| crystal | symmetry | case | functional | result |
|---|---|---|---|---|
| GaMg$_{8}$ | I4/mmm, #139 | (301) surface, top layer GaMg8, then GaMg8 | r2SCAN | work function 3.8 eV |
| ordered Sn$_{0.2}$Ge$_{0.8}$Te$_{0.8}$Se$_{0.2}$ | R3m, #160 | - | r²SCAN+rVV10 | electrons per atom (filled shells, Sn 5s) 1.8; band centre from the valence band top (filled shells, Sn 5s) -6.28 eV; electrons per atom (filled shells, Sn 5p) 1.9; electrons per atom (filled shells, Ge 4s) 1.9; band centre from the valence band top (filled shells, Ge 4s) -7.51 eV; electrons per atom (filled shells, Ge 4p) 2.2 |
| ordered Mg$_{0.25}$Hg$_{0.5}$Zn$_{0.25}$Te | Pmm2, #25 | - | r2SCAN | hole mass (harmonic mean over directions) 0.158 m_e |
| SnMgCu$_{2}$Te$_{4}$ | I$\bar{4}$, #82 | vacancy on the Cu sublattice, Wyckoff position 2c at (0, 0.5, 0.25) | HSE06 | transition level above valence band (0/-1) 0.05 eV; transition level below conduction band (0/-1) 0.66 eV |
| RuCrV | Amm2, #38 | - | r2SCAN | electrons per atom (filled shells, V 3d) 3.8; band centre from the Fermi level (filled shells, V 3d) -2.37 eV; electrons per atom (filled shells, Cr 3d) 5.0; band centre from the Fermi level (filled shells, Cr 3d) -2.29 eV; electrons per atom (filled shells, Ru 4d) 7.3; band centre from the Fermi level (filled shells, Ru 4d) -3.24 eV |
| ScIn3S6 | R-3 | -0.5% biaxial strain in the (10-10) plane | r2SCAN | electron effective mass 0.19 m_e |
| La3Ir3Si2 | Pnma | - | r2SCAN | plasma frequency 1.30 eV; rms Fermi velocity 1.50 ×10⁵ m/s; resistivity times mean free path 49.3 ×10⁻¹⁶ Ω m²; lowest plasma frequency 0.95 eV; highest plasma frequency 1.45 eV; resistivity times mean free path along best axis 41.3 ×10⁻¹⁶ Ω m² |
| In$_{3}$Pd$_{12}$Mg | P4/mmm, #123 | - | r2SCAN | interband ε2 (3 eV) 9.5; interband ε2 (5 eV) 5.0 |